compound & symmetry & theory & result & experiment \\
\hline
HgScTc$_2$O$_8$ & P$\bar{3}$m1, No. 164 & r²SCAN+rVV10 & energy above hull (E$_{hull}$) 117 meV per atom; cohesion energy 5.20 eV per atom; electronic DOS g(E$_F$) 0.40 per eV per atom; band-structure Sommerfeld coefficient γ$_{band}$ 11.3 mJ/(mol K²); calculated density 4.28 g/cm3; E$_{form}$ (SOC) -1.773 eV per atom & - \\
Pt$_2$Si & P$\bar{6}$2m, No. 189 & r²SCAN & energy above hull (E$_{hull}$) 122 meV per atom; cohesion energy 5.99 eV per atom; electronic DOS g(E$_F$) 0.18 per eV per atom; band-structure Sommerfeld coefficient γ$_{band}$ 1.29 mJ/(mol K²); calculated density 15.9 g/cm3; E$_{form}$ (SOC) -0.602 eV per atom & density = 16.271 g/cm³ (β, Fe2P type, X-ray density); Pt2Si (I4/mmm): formation enthalpy = -213.4 kJ/mol \\
YNiP & P-6m2 & r²SCAN & energy above hull (E$_{hull}$) 0.0 meV per atom; cohesion energy 5.39 eV per atom; electronic DOS g(E$_F$) 0.51 per eV per atom; band-structure Sommerfeld coefficient γ$_{band}$ 3.63 mJ/(mol K²); calculated density 5.87 g/cm3 & - \\
Y$_6$BiSb$_2$As$_3$ & C2/m, No. 12 & r²SCAN+rVV10 & energy above hull (E$_{hull}$) 24 meV per atom; cohesion energy 5.16 eV per atom; electronic DOS g(E$_F$) 0.12 per eV per atom; band-structure Sommerfeld coefficient γ$_{band}$ 3.5 mJ/(mol K²); calculated density 6.18 g/cm3; E$_{form}$ (SOC) -1.550 eV per atom & - \\
SrPd$_2$AlSn & P4/nmm, No. 129 & r²SCAN & energy above hull (E$_{hull}$) 108 meV per atom; cohesion energy 4.12 eV per atom; electronic DOS g(E$_F$) 0.57 per eV per atom; band-structure Sommerfeld coefficient γ$_{band}$ 6.70 mJ/(mol K²); calculated density 6.82 g/cm3; E$_{form}$ (SOC) -0.745 eV per atom & - \\
Ti$_5$WRu$_6$ & Immm, No. 71 & r²SCAN & energy above hull (E$_{hull}$) 53 meV per atom; cohesion energy 6.42 eV per atom; electronic DOS g(E$_F$) 0.42 per eV per atom; band-structure Sommerfeld coefficient γ$_{band}$ 11.8 mJ/(mol K²); calculated density 9.85 g/cm3; E$_{form}$ (SOC) -0.650 eV per atom & - \\
UCuSb$_2$ & P2$_1$/m, No. 11 & r²SCAN & energy above hull (E$_{hull}$) 3 meV per atom; cohesion energy 4.08 eV per atom; electronic DOS g(E$_F$) 0.42 per eV per atom; band-structure Sommerfeld coefficient γ$_{band}$ 3.92 mJ/(mol K²); calculated density 9.68 g/cm3; E$_{form}$ (SOC) -0.450 eV per atom & - \\
Mg2RuAl & P4mm & r²SCAN & energy above hull (E$_{hull}$) 87 meV per atom; cohesion energy 3.60 eV per atom; electronic DOS g(E$_F$) 0.32 per eV per atom; band-structure Sommerfeld coefficient γ$_{band}$ 3.04 mJ/(mol K²); calculated density 4.29 g/cm3 & - \\
MnGe$_2$ & C2/m, No. 12 & r²SCAN & energy above hull (E$_{hull}$) 203 meV per atom; cohesion energy 3.56 eV per atom; electronic DOS g(E$_F$) 0.51 per eV per atom; band-structure Sommerfeld coefficient γ$_{band}$ 3.63 mJ/(mol K²); calculated density 6.82 g/cm3 & - \\
SrZn$_2$Ge$_2$ & I4/mmm, No. 139 & r²SCAN & energy above hull (E$_{hull}$) 81 meV per atom; cohesion energy 2.84 eV per atom; electronic DOS g(E$_F$) 0.32 per eV per atom; band-structure Sommerfeld coefficient γ$_{band}$ 3.75 mJ/(mol K²); calculated density 5.89 g/cm3 & - \\
Sr$_2$IrAu$_3$Ge$_4$ & P$\bar{4}$m2, No. 115 & r²SCAN & energy above hull (E$_{hull}$) 73 meV per atom; cohesion energy 4.14 eV per atom; electronic DOS g(E$_F$) 0.48 per eV per atom; band-structure Sommerfeld coefficient γ$_{band}$ 11.4 mJ/(mol K²); calculated density 9.96 g/cm3; E$_{form}$ (SOC) -0.506 eV per atom & - \\
Na$_2$PtH$_2$ & I4/mmm, No. 139 & r²SCAN & energy above hull (E$_{hull}$) 2 meV per atom; cohesion energy 2.88 eV per atom; electronic DOS g(E$_F$) 0.05 per eV per atom; band-structure Sommerfeld coefficient γ$_{band}$ 0.60 mJ/(mol K²); calculated density 5.69 g/cm3; E$_{form}$ (SOC) -0.354 eV per atom & - \\
LaFe$_5$P$_3$ & Cmcm, No. 63 & r²SCAN & energy above hull (E$_{hull}$) 25 meV per atom; cohesion energy 4.76 eV per atom; electronic DOS g(E$_F$) 0.51 per eV per atom; band-structure Sommerfeld coefficient γ$_{band}$ 10.89 mJ/(mol K²); calculated density 6.54 g/cm3 & - \\
BaAg$_2$SnGe & P4/nmm, No. 129 & r²SCAN & energy above hull (E$_{hull}$) 51 meV per atom; cohesion energy 3.34 eV per atom; electronic DOS g(E$_F$) 0.44 per eV per atom; band-structure Sommerfeld coefficient γ$_{band}$ 5.20 mJ/(mol K²); calculated density 7.29 g/cm3; E$_{form}$ (SOC) -0.354 eV per atom & - \\
LaRhZn$_2$ & Cmcm, No. 63 & r²SCAN & energy above hull (E$_{hull}$) 29 meV per atom; cohesion energy 3.68 eV per atom; electronic DOS g(E$_F$) 0.47 per eV per atom; band-structure Sommerfeld coefficient γ$_{band}$ 4.40 mJ/(mol K²); calculated density 7.89 g/cm3 & - \\
Ba$_5$Pb$_3$ & I4/mcm, No. 140 & r²SCAN & energy above hull (E$_{hull}$) 20 meV per atom; cohesion energy 3.07 eV per atom; electronic DOS g(E$_F$) 0.21 per eV per atom; band-structure Sommerfeld coefficient γ$_{band}$ 4.00 mJ/(mol K²); calculated density 5.99 g/cm3; E$_{form}$ (SOC) -0.760 eV per atom & - \\
NiVO$_4$ & C2/m, No. 12 & r²SCAN+U & energy above hull (E$_{hull}$) 125 meV per atom; electronic DOS g(E$_F$) 0.17 per eV per atom; band-structure Sommerfeld coefficient γ$_{band}$ 2.40 mJ/(mol K²); calculated density 4.32 g/cm3 & - \\
HfCo$_4$Cu & F$\bar{4}$3m, No. 216 & r²SCAN & energy above hull (E$_{hull}$) 57 meV per atom; cohesion energy 4.97 eV per atom; electronic DOS g(E$_F$) 1.02 per eV per atom; band-structure Sommerfeld coefficient γ$_{band}$ 14.40 mJ/(mol K²); calculated density 10.51 g/cm3; E$_{form}$ (SOC) -0.116 eV per atom & - \\
CuAl & Pmma & r²SCAN & energy above hull (E$_{hull}$) 36 meV per atom; cohesion energy 3.94 eV per atom; electronic DOS g(E$_F$) 0.17 per eV per atom; band-structure Sommerfeld coefficient γ$_{band}$ 0.82 mJ/(mol K²); calculated density 5.79 g/cm3 & CuAl (η, C2/m): density = 5.31 g/cm³ \\
Sc$_4$ZrPd & P4/mmm, No. 123 & r²SCAN & energy above hull (E$_{hull}$) 78 meV per atom; cohesion energy 4.57 eV per atom; electronic DOS g(E$_F$) 0.94 per eV per atom; band-structure Sommerfeld coefficient γ$_{band}$ 13.32 mJ/(mol K²); calculated density 4.72 g/cm3 & - \\
KMo2O2Cl6 & C2/m & r²SCAN+U+rVV10 & energy above hull (E$_{hull}$) 23 meV per atom; electronic DOS g(E$_F$) 0.20 per eV per atom; band-structure Sommerfeld coefficient γ$_{band}$ 5.2 mJ/(mol K²); calculated density 3.30 g/cm3 & - \\
Ta4Ru5Sn & P4/mmm & r²SCAN & energy above hull (E$_{hull}$) 105 meV per atom; cohesion energy 6.96 eV per atom; electronic DOS g(E$_F$) 0.80 per eV per atom; band-structure Sommerfeld coefficient γ$_{band}$ 18.7 mJ/(mol K²); calculated density 14.07 g/cm3; E$_{form}$ (SOC) -0.312 eV per atom & - \\
RbNiNpSe$_3$ & P2$_1$/m, No. 11 & r²SCAN+rVV10 & energy above hull (E$_{hull}$) 30 meV per atom; cohesion energy 4.41 eV per atom; electronic DOS g(E$_F$) 0.27 per eV per atom; band-structure Sommerfeld coefficient γ$_{band}$ 3.78 mJ/(mol K²); calculated density 5.93 g/cm3; E$_{form}$ (SOC) -1.268 eV per atom & - \\
V3FeRu2 & Cmmm & r²SCAN & energy above hull (E$_{hull}$) 68 meV per atom; cohesion energy 5.45 eV per atom; electronic DOS g(E$_F$) 0.77 per eV per atom; band-structure Sommerfeld coefficient γ$_{band}$ 10.92 mJ/(mol K²); calculated density 8.75 g/cm3 & - \\